Crystal & Space group & Theory & Result \\
\hline
La$_8$CoRhPt$_2$ & No. 10 & r2SCAN meta-GGA & ΔE$_{hull}$ 86 meV atom⁻¹; cohesive energy 4.97 eV/atom; DOS(E$_F$) 0.72 per eV per atom; Sommerfeld parameter γ from the bare DOS at E$_F$ 20.3 mJ/(mol K²); mass density 7.11 g cm⁻³; ΔH$_f$ (incl. SOC) -0.543 eV/atom \\
Ba$_2$Au$_4$BiSb$_3$ & No. 115 & r²SCAN+rVV10 & ΔE$_{hull}$ 9 meV atom⁻¹; cohesive energy 3.71 eV/atom; DOS(E$_F$) 0.40 per eV per atom; Sommerfeld parameter γ from the bare DOS at E$_F$ 9.5 mJ/(mol K²); mass density 10.12 g cm⁻³; ΔH$_f$ (incl. SOC) -0.644 eV/atom \\
YPt$_6$Al & No. 123 & r2SCAN meta-GGA & ΔE$_{hull}$ 19 meV atom⁻¹; cohesive energy 6.10 eV/atom; DOS(E$_F$) 0.68 per eV per atom; Sommerfeld parameter γ from the bare DOS at E$_F$ 12.80 mJ/(mol K²); mass density 16.71 g cm⁻³; ΔH$_f$ (incl. SOC) -0.840 eV/atom \\
Mg$_4$Pt$_2$In$_3$ & No. 12 & r2SCAN meta-GGA & ΔE$_{hull}$ 58 meV atom⁻¹; cohesive energy 3.34 eV/atom; DOS(E$_F$) 0.25 per eV per atom; Sommerfeld parameter γ from the bare DOS at E$_F$ 5.40 mJ/(mol K²); mass density 7.66 g cm⁻³; ΔH$_f$ (incl. SOC) -0.505 eV/atom \\
Mg6PdSn & P4/mmm & r2SCAN meta-GGA & ΔE$_{hull}$ 80 meV atom⁻¹; cohesive energy 2.44 eV/atom; DOS(E$_F$) 0.32 per eV per atom; Sommerfeld parameter γ from the bare DOS at E$_F$ 6.00 mJ/(mol K²); mass density 3.83 g cm⁻³; ΔH$_f$ (incl. SOC) -0.233 eV/atom \\
Ti6BBi2 & P-62m & r2SCAN meta-GGA & ΔE$_{hull}$ 0.0 meV atom⁻¹; cohesive energy 4.69 eV/atom; DOS(E$_F$) 0.34 per eV per atom; Sommerfeld parameter γ from the bare DOS at E$_F$ 7.11 mJ/(mol K²); mass density 7.55 g cm⁻³; ΔH$_f$ (incl. SOC) -0.349 eV/atom \\
EuZrS$_3$ & No. 62 & r2SCAN meta-GGA & ΔE$_{hull}$ 0.0 meV atom⁻¹; cohesive energy 5.44 eV/atom; DOS(E$_F$) 0.45 per eV per atom; Sommerfeld parameter γ from the bare DOS at E$_F$ 5.25 mJ/(mol K²); mass density 5.09 g cm⁻³ \\
FeIr$_5$ & No. 123 & r2SCAN meta-GGA & ΔE$_{hull}$ 41 meV atom⁻¹; cohesive energy 6.76 eV/atom; DOS(E$_F$) 0.79 per eV per atom; Sommerfeld parameter γ from the bare DOS at E$_F$ 11.22 mJ/(mol K²); mass density 20.29 g cm⁻³; ΔH$_f$ (incl. SOC) -0.046 eV/atom \\